Computed values

* Ni4SiGe3 (#8): DFT-PBEsol conventional cell volume 205.5 Å³, number of formula units Z 2
* SnGe (Pmma): DFT-r2SCAN volume of the conventional unit cell (4 atoms) 115.4 Å³
* NaMgMn2Te4 (sodium magnesium manganese telluride) (#82): DFT-PBE cell volume V (16 atoms) 545.6 Å³, volume per atom 34.10 Å³
* MgCu7O8 (magnesium copper oxide) (#6): DFT-PBEsol cell volume 178.7 Å³, number of formula units Z 1
* NaPb3Se4 (sodium lead selenide) (#221): DFT-r2SCAN cell volume V 220.6 Å³, number of formula units Z 1
* K4AgAt3 (#65): r2SCAN+rVV10 cell volume 720.0 Å³, number of formula units Z 2
* K2ClBr (#123): SevenNet-0+D3(BJ) (machine-learned potential) cell volume V 132.2 Å³, number of formula units Z 1, volume per atom 33.06 Å³
* KHTe (#11): DFT-PBEsol cell volume (Z = 2) 176.5 Å³, volume per atom 29.42 Å³